DFT results

- barium nitridoborate (Ba3B2N4) (Immm): r²SCAN unit cell volume (Z = 2) 341.3 Å³
- rhenium technetium carbide (Re4TcC3) (P-6m2): r²SCAN unit cell volume 88.64 Å³, number of formula units Z 1
- TiSi5C6 (P3m1): PET-MAD-S 1.6 (machine-learned potential) unit cell volume (12 atoms) 129.5 Å³, volume per atom 10.79 Å³
- lead hafnium oxide (Pb3HfO8) (C2/c): HSE unit cell volume (48 atoms) 632.6 Å³, volume per atom 13.18 Å³
- barium nickel hydride (BaNi2H6) (P6/mmm): r²SCAN unit cell volume 88.74 Å³, number of formula units Z 1, volume per atom 9.860 Å³
- lead ruthenium hafnium oxide (Pb2RuHfO6) (I4/m): GGA-PBEsol unit cell volume 257.1 Å³, number of formula units Z 2
- Ba2PCl (R-3m): LDA unit cell volume (hexagonal axes) 393.3 Å³, number of formula units Z 3
- BiCl3 (Pmmn): rev-vdW-DF2 unit cell volume (Z = 2) 226.0 Å³, volume per atom 28.25 Å³
- molybdenum tungsten oxide (MoWO6) (P4mm): WC unit cell volume 111.5 Å³, number of formula units Z 1
- lithium samarium yttrium telluride (LiSm2YTe5) (C2/m): r²SCAN unit cell volume 3622 Å³, number of atoms in the cell 108, volume per atom 33.54 Å³
- wurtzite mercuric telluride (P6_3mc): r²SCAN unit cell volume 142.5 Å³, number of atoms in the cell 4, volume per atom 35.63 Å³
- Pd-Ni-Cu-In compound PdNi6CuIn4 (Pmm2): GGA-PBE unit cell volume 198.1 Å³, number of formula units Z 1, volume per atom 16.51 Å³
- Ca5Ge2N6 (C2/m): r²SCAN unit cell volume 776.4 Å³, number of atoms in the cell 52, volume per atom 14.93 Å³
- rubidium gallium phosphide (Rb3GaP2) (Ibam): r2SCAN+rVV10 unit cell volume (Z = 4) 753.6 Å³
- tantalum niobium sulfide (Ta2Nb3S2) (I4/mmm): r²SCAN unit cell volume (Z = 2) 243.9 Å³
- CsKZn2Sb2 (C2/m): GGA-PBEsol unit cell volume 394.7 Å³, number of formula units Z 2, volume per atom 32.89 Å³
- BeCd3Te4 (I-42m): PET-OMat-S (machine-learned potential) unit cell volume (16 atoms) 516.9 Å³
- Fe-Co-Pt compound Fe3CoPt2 (P3m1): PET-OMat-S (machine-learned potential) unit cell volume (Z = 1) 79.50 Å³, volume per atom 13.25 Å³
- La-Pd-Zn compound La2Pd3Zn14 (R-3m): r²SCAN unit cell volume (hexagonal axes, 57 atoms) 941.6 Å³
- V-Ag compound VAg3 (Pm-3m): SevenNet-l3i5 (machine-learned potential) unit cell volume 70.92 Å³, number of formula units Z 1
- BaSrHgGe (P4/nmm): r²SCAN unit cell volume (Z = 2) 257.4 Å³
- ScGe2SbS5 (P3m1): LDA unit cell volume 180.4 Å³, number of formula units Z 1, volume per atom 20.04 Å³
- palladium gallium silicide (Pd5GaSi) (P4/mmm): r²SCAN unit cell volume (Z = 1) 104.4 Å³, volume per atom 14.91 Å³
- calcium magnesium boride (CaMgB4) (P6/mmm): r²SCAN unit cell volume (Z = 1) 64.68 Å³
- AgGeSb (P6_3mc): r2SCAN+SOC unit cell volume 140.9 Å³, number of atoms in the cell 6
- CaSi2 (P4332): GGA-PBEsol unit cell volume 252.1 Å³, number of formula units Z 4
- InSbS3 (Pmn21): r2SCAN+D3(BJ) unit cell volume (20 atoms) 491.0 Å³
- Cs4Sb2IBrCl10 (Cmmm): HSEsol unit cell volume 2400 Å³, number of formula units Z 4
- Sr-Mn-Bi compound SrMnBi2 (I-4m2): MACE-MPA-0 (machine-learned potential) unit cell volume 487.8 Å³, number of formula units Z 4
- sodium tantalum sulfide (NaTaS2) (P6_3/mmc): r²SCAN unit cell volume (Z = 2) 140.7 Å³
- Sn2S3Te (Imm2): GGA-PBE unit cell volume (24 atoms) 649.2 Å³
- TiMnPd6 (P4/mmm): r²SCAN unit cell volume 118.6 Å³, number of atoms in the cell 8